Computed values

Q: What does r2SCAN meta-GGA give for intermetallic Mg14AgSn [P4/mmm]?
A: The unit-cell volume (Z = 1) is 350.7 Å³.

Task: estimate the MS-B86bl result for TaVB4 [P6/mmm].
Answer: conventional cell volume (6 atoms) 51.02 Å³ and volume per atom 8.503 Å³

Task: estimate the r2SCAN meta-GGA result for Tl2BiP2S7 [C2/c].
Answer: unit-cell volume 2559 Å³, number of formula units Z 8 and volume per atom 26.66 Å³

Q: What does r2SCAN+rVV10 give for intermetallic Ta2Cr [I4/mmm]?
A: The unit cell volume is 94.08 Å³, the number of formula units Z is 2 and the volume per atom is 15.68 Å³.

Task: estimate the SevenNet-0 (machine-learned potential) result for intermetallic Ir3Rh [P4/mmm].
Answer: unit cell volume (4 atoms) 57.95 Å³

Task: estimate the DFT (PBEsol) result for the bismuth tantalum oxide BiTaO4 [I41/amd].
Answer: unit cell volume 375.6 Å³ and number of formula units Z 4

Task: estimate the r2SCAN+rVV10 result for the tantalum molybdenum selenide Ta4MoSe10 [R3m].
Answer: unit cell volume (hexagonal axes, 45 atoms) 987.8 Å³

Task: estimate the r2SCAN+SOC result for fluorite-type PtIn2.
Answer: unit cell volume 262.1 Å³ and number of atoms in the cell 12

Q: What does r2SCAN+rVV10 give for Sr2TeI2 [P-3m1]?
A: The unit cell volume is 210.9 Å³, the number of formula units Z is 1 and the volume per atom is 42.17 Å³.

Q: What does HSE12s give for Cu4Ge2SeS5 [P1]?
A: The unit cell volume is 231.1 Å³, the number of formula units Z is 1 and the volume per atom is 19.26 Å³.

Q: What does optB88-vdW give for the niobium cobalt boride NbCo2B4 [Immm]?
A: The conventional cell volume (Z = 2) is 119.4 Å³ and the volume per atom is 8.531 Å³.

Task: estimate the r2SCAN meta-GGA result for intermetallic RhAg3Pd2 [P4/mmm].
Answer: cell volume V (Z = 1) 95.45 Å³

Task: estimate the r2SCAN+D4 result for YSb3Te6 [P21/m].
Answer: cell volume 672.2 Å³ and number of atoms in the cell 20

Q: What does r2SCAN meta-GGA give for the yttrium antimonide YSb2 [P4/nmm]?
A: The cell volume V is 166.4 Å³ and the number of atoms in the cell is 6.

Task: estimate the DFT-LDA result for B3N2Sb [P-4m2].
Answer: unit cell volume 111.2 Å³ and number of atoms in the cell 12

Q: What does r2SCAN meta-GGA give for the tantalum telluride TaTe4 [P4/mcc]?
A: The cell volume is 303.0 Å³ and the number of atoms in the cell is 10.

Q: What does r2SCAN+U+rVV10 give for CsKFe2I8 [C2/m]?
A: The volume of the conventional unit cell (24 atoms) is 1086 Å³ and the volume per atom is 45.26 Å³.

Task: estimate the HSE06 hybrid DFT result for SrHgOS [P63mc].
Answer: unit cell volume 175.6 Å³ and number of formula units Z 2

Q: What does r2SCAN meta-GGA give for Pb4GeSi7 [P3m1]?
A: The cell volume V (12 atoms) is 320.5 Å³.

Task: estimate the DFT (PBEsol) result for the sodium cadmium indium sulfide NaCd2InS4 [Cm].
Answer: unit cell volume (16 atoms) 408.0 Å³

Q: What does rVV10 give for the tin bismuth arsenide SnBiAs2 [R3m]?
A: The conventional cell volume (hexagonal axes, Z = 3) is 344.1 Å³.

Q: What does MEAM (force field) give for intermetallic MnNi7 [I4/mmm]?
A: The unit cell volume (Z = 2) is 177.7 Å³.

Task: estimate the r2SCAN meta-GGA result for BaCu2Ga3 [P6/mmm].
Answer: cell volume V (6 atoms) 112.9 Å³ and volume per atom 18.81 Å³

Q: What does PET-OMat-S (machine-learned potential) give for intermetallic NbMoAl10 [P312]?
A: The conventional cell volume (Z = 1) is 189.8 Å³ and the volume per atom is 15.81 Å³.

Task: estimate the r2SCAN+SOC result for BaSrPt2Al3 [Cm].
Answer: volume of the conventional unit cell 324.0 Å³, number of formula units Z 2 and volume per atom 23.15 Å³

Task: estimate the DFT (PBE) result for the indium gallium telluride InGaTe2 [I222].
Answer: unit cell volume 499.3 Å³ and number of formula units Z 4

Task: estimate the r2SCAN+rVV10 result for the erbium indium selenide Er2InSe [Cmcm].
Answer: cell volume V (Z = 4) 394.4 Å³ and volume per atom 24.65 Å³

Task: estimate the DFT (PBEsol) result for intermetallic HfIr2Ga [I4/mmm].
Answer: volume of the unit cell (8 atoms) 123.0 Å³

Q: What does r2SCAN meta-GGA give for MgClF [P4/nmm]?
A: The volume of the conventional unit cell (Z = 2) is 92.52 Å³ and the volume per atom is 15.42 Å³.

Q: What does PET-MAD-S 1.6 (machine-learned potential) give for the magnesium cadmium mercury telluride Mg4Cd5HgTe10 [C222]?
A: The volume of the conventional unit cell (40 atoms) is 1384 Å³.

Task: estimate the DFT (PBE) result for intermetallic CoPd4Ga2 [Pnma].
Answer: unit cell volume 406.8 Å³, number of formula units Z 4 and volume per atom 14.53 Å³

Q: What does r2SCAN meta-GGA give for intermetallic Ag8Zn2Sn [P2/m]?
A: The conventional cell volume (Z = 1) is 198.7 Å³.